Calculated properties

Formula & Symmetry & System & Theory & 3D migration barrier [eV] \\
\hline
Sc2O3 & Ia-3 & V migration by the interstitial mechanism, bixbyite, charge +2, unpaired electrons: 3 & r²SCAN & 2.33 \\